## hexagonal AlN(11-20)/rhombohedral KDyS2(10-14) interface
r2SCAN+rVV10 results
ideal work of separation: 0.87 J/m²
shortest nearest-neighbor distance across the interface: 2.33 Å
interfacial dipole energy: 0.83 eV

## trigonal MgBe2N2(0001)/tetragonal YPO4(110) interface
r2SCAN+rVV10 results
ideal work of separation: 0.95 J/m²
shortest nearest-neighbor distance across the interface: 1.69 Å
interfacial dipole energy: -0.25 eV

## Pm-3m MgAu(100) on Pca21 ZrO2(100)
r2SCAN+rVV10 results
remark: this method failed a lab check: work of separation
ideal work of separation: 1.35 J/m²

## orthorhombic Cr3C2(001)/orthorhombic Ag2O3(010) interface
r2SCAN+rVV10 results
remark: this method failed a lab check: work of separation
ideal work of separation: 7.83 J/m²

## fcc Cu(110)/monoclinic YNbO4(010) interface
r2SCAN+rVV10 results
remark: this method failed a lab check: work of separation
ideal work of separation: 0.935 J/m²

## orthorhombic CaAg(010)/rutile RuO2(110) interface
r2SCAN+rVV10 results
ideal work of separation: 2.93 J/m²
shortest nearest-neighbor distance across the interface: 2.16 Å
contact potential: -2.82 eV

## cubic CuCl(110)/α-CdP2(100) interface, fit 3
r2SCAN+rVV10 results
ideal work of separation: 0.748 J/m²
shortest nearest-neighbor distance across the interface: 2.16 Å
interfacial dipole energy: 0.501 eV

## cubic AlAs(110)/perovskite YScO3(100) interface, fit 2
r2SCAN+rVV10 results
ideal work of separation: 1.90 J/m²
shortest nearest-neighbor distance across the interface: 1.79 Å
interfacial dipole energy: 1.32 eV

## MAX-phase Ti2AlN(0001)/tetragonal CdAs2(100) interface
r2SCAN+rVV10 results
remark: this method failed a lab check: work of separation
ideal work of separation: 3.66 J/m²

## orthorhombic AlGaN2(100) [wurtzite (11-20)]/orthorhombic InPO4(011) interface
r2SCAN+rVV10 results
ideal work of separation: 1.73 J/m²
shortest nearest-neighbor distance across the interface: 1.80 Å
interfacial dipole energy: -1.38 eV

## Ca(111) deposited on PdCoO2(01−12)
r2SCAN+rVV10 results
remark: this method failed its lab check
ideal work of separation: 2.67 J/m²
W_ad (capped at 2γ_metal): 1.12 J/m²
contact angle: 0 degrees

## Bi(0001) deposited on W-ended W2B(001)
r2SCAN+rVV10 results
ideal work of separation: 2.47 J/m²
W_ad (capped at 2γ_metal): 0.62 J/m²
contact angle: 0 degrees
equilibrium interfacial distance d_0: 2.06 Å

## Ag(111) deposited on B-ended Ta2B(001)
r2SCAN+rVV10 results
ideal work of separation: 2.67 J/m²
W_ad (capped at 2γ_metal): 2.48 J/m²
contact angle: 0 degrees
equilibrium interfacial distance d_0: 1.85 Å

## sulvanite-type Cu3TaTe4(110)/tetragonal CuGaTe2(110) interface
r2SCAN+rVV10 results
ideal work of separation: 0.566 J/m²
shortest nearest-neighbor distance across the interface: 2.49 Å

## tetragonal Co2B(101)/orthorhombic CsO(011) interface
r2SCAN+rVV10 results
remark: this method failed a lab check: work of separation
ideal work of separation: 0.49 J/m²

## hexagonal YCu5(10-10)/orthorhombic Cu3Ge(001) interface
r2SCAN+rVV10 results
ideal work of separation: 2.93 J/m²
shortest nearest-neighbor distance across the interface: 2.40 Å
contact potential: -1.28 eV

## Fm-3m Cs2PtCl6(100) on Cmcm InPO4(011)
r2SCAN+rVV10 results
ideal work of separation: 0.19 J/m²
shortest nearest-neighbor distance across the interface: 2.54 Å
interfacial dipole energy: -1.12 eV

## orthorhombic AlGaN2(100) [wurtzite (11-20)]/rhombohedral ZnSnF6(01-12) interface
r2SCAN+rVV10 results
ideal work of separation: 2.29 J/m²
shortest nearest-neighbor distance across the interface: 1.76 Å
interfacial dipole energy: -2.72 eV

## tetragonal SnO2(110)/cubic SiC2N4(110) interface
r2SCAN+rVV10 results
ideal work of separation: 0.208 J/m²
shortest nearest-neighbor distance across the interface: 2.10 Å
interfacial dipole energy: 2.65 eV

## Fm-3m HfO2(111) on P63/mmc InSe(0001)
r2SCAN+rVV10 results
ideal work of separation: 0.27 J/m²
shortest nearest-neighbor distance across the interface: 3.21 Å
interfacial dipole energy: 0.06 eV

## tetragonal ZnSnAs2(110)/tetragonal Zn3P2(100) interface
r2SCAN+rVV10 results
ideal work of separation: 1.50 J/m²
shortest nearest-neighbor distance across the interface: 2.37 Å
interfacial dipole energy: -0.0191 eV

## triclinic In4Sn3O12(001)/orthorhombic SrCaGe(001) interface
r2SCAN+rVV10 results
ideal work of separation: 2.20 J/m²
shortest nearest-neighbor distance across the interface: 2.19 Å

## hexagonal Mg(10-11)/bcc Cr(110) interface, fit 2
r2SCAN+rVV10 results
ideal work of separation: 2.67 J/m²
shortest nearest-neighbor distance across the interface: 2.64 Å
contact potential: -0.909 eV

## Ru(0001) on TiO2(100) (rutile structure)
r2SCAN+rVV10 results
remark: this method failed a lab check: a work of adhesion's change between two substrates
ideal work of separation: 1.38 J/m²
W_ad (capped at 2γ_metal): 1.38 J/m²
contact angle: 125 degrees

## rhombohedral GeTe(11-20)/hexagonal BeO(11-20) interface
r2SCAN+rVV10 results
ideal work of separation: 0.258 J/m²
shortest nearest-neighbor distance across the interface: 3.19 Å
interfacial dipole energy: -0.0323 eV

## hexagonal LaBr3(10-10)/TiO2(101) (P42/mnm) interface
r2SCAN+rVV10 results
ideal work of separation: 0.695 J/m²
shortest nearest-neighbor distance across the interface: 2.44 Å
interfacial dipole energy: 0.411 eV

## Cu3Au(111) on LaAlO3(10−10) (rhombohedral perovskite structure)
r2SCAN+rVV10 results
remark: this method failed a lab check: a work of adhesion's change between two substrates
ideal work of separation: 0.90 J/m²
W_ad (capped at 2γ_metal): 0.90 J/m²
contact angle: 117 degrees

## fcc Cu(110)/rhombohedral ZnPtF6(01-12) interface
r2SCAN+rVV10 results
remark: this method failed a lab check: work of separation
ideal work of separation: 1.39 J/m²

## R-3m Th3N4(01-15) on P63mc CdBr2(0001)
r2SCAN+rVV10 results
ideal work of separation: 0.36 J/m²
shortest nearest-neighbor distance across the interface: 3.24 Å
interfacial dipole energy: -0.25 eV

## anti-Ruddlesden–Popper Ca4Bi2O(001)/cubic Ge(111) interface
r2SCAN+rVV10 results
ideal work of separation: 1.04 J/m²
shortest nearest-neighbor distance across the interface: 2.85 Å
interfacial dipole energy: -1.53 eV

## hexagonal Y5Ge3(0001)/monoclinic Ba2Bi2O5(10-1) interface
r2SCAN+rVV10 results
remark: this method failed a lab check: work of separation
ideal work of separation: 2.63 J/m²

## fcc Al(111)/cubic InP(111)A interface, fit 4
r2SCAN+rVV10 results
remark: this method failed a lab check: work of separation
ideal work of separation: 1.23 J/m²